Simulation summary

r2SCAN+U run on MnInCr2O6 (space group #1), at 300 K finished: phonon thermal conductivity (κph) = 11 W/(m·K), lattice thermal conductivity without isotope scattering = 11 W/(m·K), lattice thermal conductivity at a grain size of 100 nm = 5.7 W/(m·K), phononic thermal diffusivity = 3.6 mm²/s, volumetric heat capacity at constant volume = 2.95 MJ/(m³ K), heat-capacity-weighted anharmonic phonon linewidth as a percentage of frequency = 1.3
PET-OMat-S (machine-learned potential) run on NiAu2CuSn2 (space group #71), +2.25% uniaxial strain along [001], other dimensions held finished: lowest optical phonon frequency at Γ (imaginary shown as negative) = 45.16 1/cm
r2SCAN meta-GGA run on TiVRh (space group #65) finished: N_3d(EF) of Ti in states/(eV·Ti atom) = 0.43, N_3d(EF) of V in states/(eV·V atom) = 0.57, N_4d(EF) of Rh in states/(eV·Rh atom) = 0.35
r2SCAN with HSE06 band edges run on PtP2O6 (space group #53), vacant Pt site (Va_Pt) (remark: further charges may be stable) finished: 300 K emission peak width (FWHM) for capture of a CBM electron by the -1 charge state = 0.68 eV